[r2SCAN+SOC] monoclinic PdGeO4 (C2/m, #12), mobile electrons: 300 K Seebeck coefficient when doped to 1e+18 carriers per cubic centimeter = -618 μV/K, 300 K Seebeck coefficient when doped to 1e+19 carriers per cubic centimeter = -420 μV/K, 300 K Seebeck coefficient when doped to 1e+20 carriers per cubic centimeter = -224 μV/K, 300 K Seebeck coefficient when doped to 1e+21 carriers per cubic centimeter = -74 μV/K
[HSE06+SOC] hexagonal Ba3SrTa2O9 (P63/mmc, #194), holes in the valence band: 300 K Seebeck coefficient when doped to 1e+18 carriers per cubic centimeter = 643 μV/K, 300 K Seebeck coefficient when doped to 1e+19 carriers per cubic centimeter = 445 μV/K, 300 K Seebeck coefficient when doped to 1e+20 carriers per cubic centimeter = 250 μV/K, 300 K Seebeck coefficient when doped to 1e+21 carriers per cubic centimeter = 78 μV/K
[HSE06+SOC] monoclinic Li2Sn(OH)6·2H2O (P21/c, #14), mobile electrons: 300 K Seebeck coefficient when doped to 1e+18 carriers per cubic centimeter = -409 μV/K, 300 K Seebeck coefficient when doped to 1e+19 carriers per cubic centimeter = -217 μV/K, 300 K Seebeck coefficient when doped to 1e+20 carriers per cubic centimeter = -70 μV/K
[r2SCAN+SOC] cubic Ba2GaTaO6 (Fm-3m, #225), mobile electrons: 300 K Seebeck coefficient when doped to 1e+18 carriers per cubic centimeter = -648 μV/K, 300 K Seebeck coefficient when doped to 1e+19 carriers per cubic centimeter = -451 μV/K, 300 K Seebeck coefficient when doped to 1e+20 carriers per cubic centimeter = -262 μV/K, 300 K Seebeck coefficient when doped to 1e+21 carriers per cubic centimeter = -120 μV/K
[r2SCAN+SOC] wurtzite gallium(III) phosphide, mobile electrons: 300 K Seebeck coefficient when doped to 1e+18 carriers per cubic centimeter = -607 μV/K, 300 K Seebeck coefficient when doped to 1e+19 carriers per cubic centimeter = -412 μV/K, 300 K Seebeck coefficient when doped to 1e+20 carriers per cubic centimeter = -228 μV/K, 300 K Seebeck coefficient when doped to 1e+21 carriers per cubic centimeter = -75 μV/K
[r2SCAN+SOC] monoclinic titanium niobate (Cm, #8), mobile electrons: 300 K Seebeck coefficient when doped to 1e+18 carriers per cubic centimeter = -504 μV/K, 300 K Seebeck coefficient when doped to 1e+19 carriers per cubic centimeter = -309 μV/K, 300 K Seebeck coefficient when doped to 1e+20 carriers per cubic centimeter = -133 μV/K, 300 K Seebeck coefficient when doped to 1e+21 carriers per cubic centimeter = -12 μV/K
[r2SCAN+SOC] tetragonal tungstic oxide (P4/ncc, #130), mobile electrons: 300 K Seebeck coefficient when doped to 1e+18 carriers per cubic centimeter = -517 μV/K, 300 K Seebeck coefficient when doped to 1e+19 carriers per cubic centimeter = -319 μV/K, 300 K Seebeck coefficient when doped to 1e+20 carriers per cubic centimeter = -125 μV/K, 300 K Seebeck coefficient when doped to 1e+21 carriers per cubic centimeter = -16 μV/K
[HSE06+SOC] rhombohedral cadmium(II) sulfide (R3m, #160), holes in the valence band: 300 K Seebeck coefficient when doped to 1e+18 carriers per cubic centimeter = 564 μV/K, 300 K Seebeck coefficient when doped to 1e+19 carriers per cubic centimeter = 368 μV/K, 300 K Seebeck coefficient when doped to 1e+20 carriers per cubic centimeter = 190 μV/K, 300 K Seebeck coefficient when doped to 1e+21 carriers per cubic centimeter = 62 μV/K
[HSE06+SOC] orthorhombic NaLiY2F8 (Cmcm, #63), mobile electrons: 300 K Seebeck coefficient when doped to 1e+18 carriers per cubic centimeter = -433 μV/K, 300 K Seebeck coefficient when doped to 1e+19 carriers per cubic centimeter = -240 μV/K, 300 K Seebeck coefficient when doped to 1e+20 carriers per cubic centimeter = -84 μV/K
[r2SCAN+SOC] rhombohedral Ga4AlSb5 (R3m, #160), mobile electrons (remark: The undoped crystal's own electrons and holes change the coefficient by 10 μV/K or more up to 10¹⁸ per cm³ at 900 K, and the second set's often at heavier doping and lower temperature too. Those values hang on the gap, and on giving electrons and holes the same relaxation time. r2SCAN usually makes a gap too narrow. HSE06 gives these bands a gap of 0.76 eV): 300 K Seebeck coefficient when doped to 1e+18 carriers per cubic centimeter = -141 μV/K, 300 K Seebeck coefficient when doped to 1e+19 carriers per cubic centimeter = -131 μV/K, 300 K Seebeck coefficient when doped to 1e+20 carriers per cubic centimeter = -77 μV/K
[r2SCAN+SOC] Sr3Al2Ge4 (C2/m), holes (remark: The undoped crystal's own electrons and holes change the coefficient by 10 μV/K or more up to 10¹⁹ per cm³ at 300 K, up to 10²⁰ at 600 K and up to 10²⁰ at 900 K, and the second set's often at heavier doping and lower temperature too. Those values, of which some even have their sign reversed, hang on the overlap, and on giving electrons and holes the same relaxation time. r2SCAN can close a real gap. HSE06 gives these bands no gap): 300 K Seebeck coefficient when doped to 1e+18 carriers per cubic centimeter = 5 μV/K, 300 K Seebeck coefficient when doped to 1e+19 carriers per cubic centimeter = 24 μV/K, 300 K Seebeck coefficient when doped to 1e+20 carriers per cubic centimeter = 61 μV/K, 300 K Seebeck coefficient when doped to 1e+21 carriers per cubic centimeter = 29 μV/K
[r2SCAN+SOC] tetragonal SrAg2V4O12 (P4/nbm, #125), mobile electrons (remark: The electrons are so heavy that they may hop rather than move in bands, which the calculation assumes): 300 K Seebeck coefficient when doped to 1e+18 carriers per cubic centimeter = -756 μV/K, 300 K Seebeck coefficient when doped to 1e+19 carriers per cubic centimeter = -558 μV/K, 300 K Seebeck coefficient when doped to 1e+20 carriers per cubic centimeter = -359 μV/K, 300 K Seebeck coefficient when doped to 1e+21 carriers per cubic centimeter = -160 μV/K
[r2SCAN+SOC] monoclinic Mg2TeO5 (C2/c, #15), mobile electrons: 300 K Seebeck coefficient when doped to 1e+18 carriers per cubic centimeter = -395 μV/K, 300 K Seebeck coefficient when doped to 1e+19 carriers per cubic centimeter = -205 μV/K, 300 K Seebeck coefficient when doped to 1e+20 carriers per cubic centimeter = -65 μV/K
[HSE06+SOC] rhombohedral SrBi2ZrO6 (R3, #146), mobile electrons: 300 K Seebeck coefficient when doped to 1e+18 carriers per cubic centimeter = -586 μV/K, 300 K Seebeck coefficient when doped to 1e+19 carriers per cubic centimeter = -389 μV/K, 300 K Seebeck coefficient when doped to 1e+20 carriers per cubic centimeter = -200 μV/K, 300 K Seebeck coefficient when doped to 1e+21 carriers per cubic centimeter = -54 μV/K
[r2SCAN+SOC] tetragonal CaAgBiF6 (P42nm, #102), holes in the valence band (remark: The holes are so heavy that they may hop rather than move in bands, which the calculation assumes): 300 K Seebeck coefficient when doped to 1e+18 carriers per cubic centimeter = 798 μV/K, 300 K Seebeck coefficient when doped to 1e+19 carriers per cubic centimeter = 600 μV/K, 300 K Seebeck coefficient when doped to 1e+20 carriers per cubic centimeter = 402 μV/K, 300 K Seebeck coefficient when doped to 1e+21 carriers per cubic centimeter = 202 μV/K
[HSE06+SOC] orthorhombic calcium dioxide (Immm, #71), holes in the valence band: 300 K Seebeck coefficient when doped to 1e+18 carriers per cubic centimeter = 603 μV/K, 300 K Seebeck coefficient when doped to 1e+19 carriers per cubic centimeter = 406 μV/K, 300 K Seebeck coefficient when doped to 1e+20 carriers per cubic centimeter = 215 μV/K, 300 K Seebeck coefficient when doped to 1e+21 carriers per cubic centimeter = 76 μV/K
[HSE06+SOC] orthorhombic hafnium oxyphosphate (Cmce, #64), holes in the valence band: 300 K Seebeck coefficient when doped to 1e+18 carriers per cubic centimeter = 670 μV/K, 300 K Seebeck coefficient when doped to 1e+19 carriers per cubic centimeter = 472 μV/K, 300 K Seebeck coefficient when doped to 1e+20 carriers per cubic centimeter = 274 μV/K, 300 K Seebeck coefficient when doped to 1e+21 carriers per cubic centimeter = 94 μV/K
[HSE06+SOC] monoclinic tin(II) phenylphosphonate (Cc, #9), holes in the valence band (remark: The holes are so heavy that they may hop rather than move in bands, which the calculation assumes): 300 K Seebeck coefficient when doped to 1e+18 carriers per cubic centimeter = 727 μV/K, 300 K Seebeck coefficient when doped to 1e+19 carriers per cubic centimeter = 529 μV/K, 300 K Seebeck coefficient when doped to 1e+20 carriers per cubic centimeter = 330 μV/K, 300 K Seebeck coefficient when doped to 1e+21 carriers per cubic centimeter = 136 μV/K
[HSE06] tetragonal SmCuP2 (I4/mmm, #139), holes in the valence band: 300 K Seebeck coefficient when doped to 1e+18 carriers per cubic centimeter = 0 μV/K, 300 K Seebeck coefficient when doped to 1e+19 carriers per cubic centimeter = 0 μV/K, 300 K Seebeck coefficient when doped to 1e+20 carriers per cubic centimeter = 0 μV/K, 300 K Seebeck coefficient when doped to 1e+21 carriers per cubic centimeter = -8 μV/K
[HSE06+SOC] rhombohedral AlSiTe (R-3m, #166), holes in the valence band: 300 K Seebeck coefficient when doped to 1e+18 carriers per cubic centimeter = 402 μV/K, 300 K Seebeck coefficient when doped to 1e+19 carriers per cubic centimeter = 212 μV/K, 300 K Seebeck coefficient when doped to 1e+20 carriers per cubic centimeter = 69 μV/K
[r2SCAN+SOC] tetragonal Cs3CdBr5 (I4/mcm, #140), mobile electrons: 300 K Seebeck coefficient when doped to 1e+18 carriers per cubic centimeter = -405 μV/K, 300 K Seebeck coefficient when doped to 1e+19 carriers per cubic centimeter = -214 μV/K, 300 K Seebeck coefficient when doped to 1e+20 carriers per cubic centimeter = -70 μV/K
[r2SCAN+SOC] rhombohedral LiScS2 (R-3m, #166), holes in the valence band: 300 K Seebeck coefficient when doped to 1e+18 carriers per cubic centimeter = 575 μV/K, 300 K Seebeck coefficient when doped to 1e+19 carriers per cubic centimeter = 381 μV/K, 300 K Seebeck coefficient when doped to 1e+20 carriers per cubic centimeter = 212 μV/K, 300 K Seebeck coefficient when doped to 1e+21 carriers per cubic centimeter = 75 μV/K
[r2SCAN+SOC] triclinic Y3TaO7 (P-1, #2), holes in the valence band: 300 K Seebeck coefficient when doped to 1e+18 carriers per cubic centimeter = 690 μV/K, 300 K Seebeck coefficient when doped to 1e+19 carriers per cubic centimeter = 492 μV/K, 300 K Seebeck coefficient when doped to 1e+20 carriers per cubic centimeter = 297 μV/K, 300 K Seebeck coefficient when doped to 1e+21 carriers per cubic centimeter = 123 μV/K